Calculations on Cu(NO3)2(12-32) in R-3, No. 148 with r2SCAN+U+rVV10 (remark: may be polar) yield a γ_surf of 0.4 J/m2.
With r²SCAN, we obtain for Cr3Tc2C4(10-11) in R3m, No. 160 (non-spin-polarized) a γ_surf of 3.2 J/m2.
Calculations on Mo2O3(110) in Ia-3, No. 206 with r2SCAN+U yield a γ_surf of 1.4 J/m2.
Calculations on CsBa2Bi2O7(001) in I4/mmm, No. 139 with r²SCAN yield a γ_surf of 0.3 J/m2.
With r²SCAN, we obtain for BeSnAsP(100) in Cc, No. 9 (remark: may be polar) a γ_surf of 0.9 J/m2.
Calculations on CaLa2Ag3(103) in P4/mmm, No. 123 (CaLa2Ag3 termination above CaLa2Ag3) with r²SCAN yield a γ_surf of 0.8 J/m2.
With r²SCAN, we obtain for Ba3Ga2O6(100) in P21/c, No. 14 a γ_surf of 0.4 J/m2.
With r²SCAN, we obtain for α'-Sr2SiO4(010) in Pnma, No. 62 (O termination above Sr2SiO2) a γ_surf of 0.9 J/m2.